First-principles data

- CaZn2TeO6 [No. 146], 300 K: r2SCAN lattice thermal conductivity within one 100 nm grain (a) 1.9 W/(m K), lattice thermal conductivity within one 100 nm grain (b) 1.9 W/(m K), lattice thermal conductivity within one 100 nm grain (c) 1.5 W/(m K)
- Cu3NbTe2Se2 [Cmm2], at 300 K: r2SCAN+rVV10 lattice thermal conductivity within one 100 nm grain (a) 3.0 W/(m K), lattice thermal conductivity within one 100 nm grain (b) 2.9 W/(m K), lattice thermal conductivity within one 100 nm grain (c) 2.7 W/(m K)
- Ca2MnTaO6 [No. 11], 600 K: r2SCAN+U lattice thermal conductivity within one 100 nm grain (a) 2.3 W/(m K), lattice thermal conductivity within one 100 nm grain (b) 2.9 W/(m K), lattice thermal conductivity within one 100 nm grain (c) 2.2 W/(m K)
- ThGeO4 [No. 88], 300 K: r2SCAN lattice thermal conductivity within one 100 nm grain (a) 5.4 W/(m K), lattice thermal conductivity within one 100 nm grain (b) 5.4 W/(m K), lattice thermal conductivity within one 100 nm grain (c) 4.6 W/(m K)
- MgZn2CrN4 [No. 31], 300 K: r2SCAN lattice thermal conductivity within one 100 nm grain (a) 10 W/(m K), lattice thermal conductivity within one 100 nm grain (b) 7.6 W/(m K), lattice thermal conductivity within one 100 nm grain (c) 8.8 W/(m K)
- SrMo2O2(P2O7)2 [P21/c], at 600 K: r2SCAN+U lattice thermal conductivity within one 100 nm grain (a) 1.1 W/(m K), lattice thermal conductivity within one 100 nm grain (b) 1.1 W/(m K), lattice thermal conductivity within one 100 nm grain (c) 1.2 W/(m K)
- Y2WO6 [No. 19], 600 K: r2SCAN lattice thermal conductivity within one 100 nm grain (a) 1.8 W/(m K), lattice thermal conductivity within one 100 nm grain (b) 1.6 W/(m K), lattice thermal conductivity within one 100 nm grain (c) 1.6 W/(m K)
- LaInS3 [No. 62], 600 K: r2SCAN lattice thermal conductivity within one 100 nm grain (a) 0.81 W/(m K), lattice thermal conductivity within one 100 nm grain (b) 1.1 W/(m K), lattice thermal conductivity within one 100 nm grain (c) 0.88 W/(m K)
- SnGe2Se3 [No. 156], 300 K: r2SCAN+rVV10 lattice thermal conductivity within one 100 nm grain (a) 1.5 W/(m K), lattice thermal conductivity within one 100 nm grain (b) 1.5 W/(m K), lattice thermal conductivity within one 100 nm grain (c) 0.91 W/(m K)
- RuAsP [P2/m], at 300 K: r2SCAN lattice thermal conductivity within one 100 nm grain (a) 14 W/(m K), lattice thermal conductivity within one 100 nm grain (b) 17 W/(m K), lattice thermal conductivity within one 100 nm grain (c) 16 W/(m K)
- ilmenite-type LiAsO3, 300 K: r2SCAN lattice thermal conductivity within one 100 nm grain (a) 17 W/(m K), lattice thermal conductivity within one 100 nm grain (b) 17 W/(m K), lattice thermal conductivity within one 100 nm grain (c) 4.6 W/(m K)
- Zn2(SeO3)F2 [Pnma], at 300 K: r2SCAN lattice thermal conductivity within one 100 nm grain (a) 2.2 W/(m K), lattice thermal conductivity within one 100 nm grain (b) 3.1 W/(m K), lattice thermal conductivity within one 100 nm grain (c) 2.1 W/(m K)
- olivine-type NaLuSiO4, 600 K: r2SCAN lattice thermal conductivity within one 100 nm grain (a) 2.0 W/(m K), lattice thermal conductivity within one 100 nm grain (b) 2.9 W/(m K), lattice thermal conductivity within one 100 nm grain (c) 2.2 W/(m K)
- Bi4Te5S [Cm], at 300 K: r2SCAN+rVV10 lattice thermal conductivity within one 100 nm grain (a) 0.31 W/(m K), lattice thermal conductivity within one 100 nm grain (b) 1.1 W/(m K), lattice thermal conductivity within one 100 nm grain (c) 0.93 W/(m K)
- CuAlSeS [No. 9], 600 K: r2SCAN lattice thermal conductivity within one 100 nm grain (a) 1.5 W/(m K), lattice thermal conductivity within one 100 nm grain (b) 1.4 W/(m K), lattice thermal conductivity within one 100 nm grain (c) 1.6 W/(m K)
- Ba4TeSe3 [Pmmm], at 600 K: r2SCAN+rVV10 lattice thermal conductivity within one 100 nm grain (a) 1.8 W/(m K), lattice thermal conductivity within one 100 nm grain (b) 1.7 W/(m K), lattice thermal conductivity within one 100 nm grain (c) 1.6 W/(m K)
- KLiS [No. 129], 300 K: r2SCAN lattice thermal conductivity within one 100 nm grain (a) 2.9 W/(m K), lattice thermal conductivity within one 100 nm grain (b) 2.9 W/(m K), lattice thermal conductivity within one 100 nm grain (c) 1.6 W/(m K)
- InSiSe3 [No. 162], 600 K: r2SCAN+rVV10 lattice thermal conductivity within one 100 nm grain (a) 1.6 W/(m K), lattice thermal conductivity within one 100 nm grain (b) 1.6 W/(m K), lattice thermal conductivity within one 100 nm grain (c) 0.47 W/(m K)
- Mg2FeAsO6 [No. 146], 300 K: r2SCAN+U lattice thermal conductivity within one 100 nm grain (a) 7.7 W/(m K), lattice thermal conductivity within one 100 nm grain (b) 7.7 W/(m K), lattice thermal conductivity within one 100 nm grain (c) 7.0 W/(m K)
- CaMg2BiAs [P3m1], at 300 K: r2SCAN+rVV10 lattice thermal conductivity within one 100 nm grain (a) 2.5 W/(m K), lattice thermal conductivity within one 100 nm grain (b) 2.5 W/(m K), lattice thermal conductivity within one 100 nm grain (c) 1.7 W/(m K)
- Zr2O(PO4)2 [Cmce], at 300 K: r2SCAN lattice thermal conductivity within one 100 nm grain (a) 4.4 W/(m K), lattice thermal conductivity within one 100 nm grain (b) 3.7 W/(m K), lattice thermal conductivity within one 100 nm grain (c) 3.8 W/(m K)
- BaIn2O4 [No. 11], 600 K: r2SCAN lattice thermal conductivity within one 100 nm grain (a) 3.1 W/(m K), lattice thermal conductivity within one 100 nm grain (b) 2.5 W/(m K), lattice thermal conductivity within one 100 nm grain (c) 1.5 W/(m K)
- Hf7TiO16 [No. 2], 300 K: r2SCAN lattice thermal conductivity within one 100 nm grain (a) 4.3 W/(m K), lattice thermal conductivity within one 100 nm grain (b) 4.0 W/(m K), lattice thermal conductivity within one 100 nm grain (c) 3.8 W/(m K)
- Sc2CF2 [No. 166], 300 K: r2SCAN+rVV10 lattice thermal conductivity within one 100 nm grain (a) 20 W/(m K), lattice thermal conductivity within one 100 nm grain (b) 20 W/(m K), lattice thermal conductivity within one 100 nm grain (c) 2.3 W/(m K)
- MgAl2Te4 [No. 82], 300 K: r2SCAN+rVV10 lattice thermal conductivity within one 100 nm grain (a) 2.7 W/(m K), lattice thermal conductivity within one 100 nm grain (b) 2.7 W/(m K), lattice thermal conductivity within one 100 nm grain (c) 3.4 W/(m K)
- SrGe2O5 [No. 64], 300 K: r2SCAN lattice thermal conductivity within one 100 nm grain (a) 4.0 W/(m K), lattice thermal conductivity within one 100 nm grain (b) 2.2 W/(m K), lattice thermal conductivity within one 100 nm grain (c) 1.4 W/(m K)
- TiGeMoO6 [No. 163], 600 K: r2SCAN+U lattice thermal conductivity within one 100 nm grain (a) 3.9 W/(m K), lattice thermal conductivity within one 100 nm grain (b) 3.9 W/(m K), lattice thermal conductivity within one 100 nm grain (c) 4.0 W/(m K)
- LiCuVO4 [Imma], at 300 K: r2SCAN lattice thermal conductivity within one 100 nm grain (a) 5.3 W/(m K), lattice thermal conductivity within one 100 nm grain (b) 4.1 W/(m K), lattice thermal conductivity within one 100 nm grain (c) 1.5 W/(m K)
- CaSnO3 [No. 148], 600 K: r2SCAN lattice thermal conductivity within one 100 nm grain (a) 4.6 W/(m K), lattice thermal conductivity within one 100 nm grain (b) 4.6 W/(m K), lattice thermal conductivity within one 100 nm grain (c) 3.2 W/(m K)
- Mg4NF5 [No. 12], 300 K: r2SCAN lattice thermal conductivity within one 100 nm grain (a) 1.9 W/(m K), lattice thermal conductivity within one 100 nm grain (b) 4.0 W/(m K), lattice thermal conductivity within one 100 nm grain (c) 1.5 W/(m K)
- LiSiBO4 [I-4], at 300 K: r2SCAN lattice thermal conductivity within one 100 nm grain (a) 18 W/(m K), lattice thermal conductivity within one 100 nm grain (b) 18 W/(m K), lattice thermal conductivity within one 100 nm grain (c) 16 W/(m K)
- CaYAsSe [No. 160], 300 K: r2SCAN+rVV10 lattice thermal conductivity within one 100 nm grain (a) 7.5 W/(m K), lattice thermal conductivity within one 100 nm grain (b) 7.5 W/(m K), lattice thermal conductivity within one 100 nm grain (c) 4.7 W/(m K)